{"formula": "B4MnMo2", "sg": "Immm", "xc": "r2SCAN", "square root of the Fermi-surface average of v_F² [10⁵ m/s]": 3.38, "ωp↑² − ωp↓² (↑ majority spin, ↓ minority spin) [eV²]": 0.0}
{"formula": "InN3Ti4", "sg": "P-6m2", "xc": "r2SCAN", "square root of the Fermi-surface average of v_F² [10⁵ m/s]": 2.46}
{"formula": "WMn2B4", "sg": "Immm", "xc": "r2SCAN", "square root of the Fermi-surface average of v_F² [10⁵ m/s]": 4.83, "ωp↑² − ωp↓² (↑ majority spin, ↓ minority spin) [eV²]": -3.3}
{"formula": "C2MoSc", "sg": "Pmmn", "xc": "r2SCAN", "square root of the Fermi-surface average of v_F² [10⁵ m/s]": 1.70}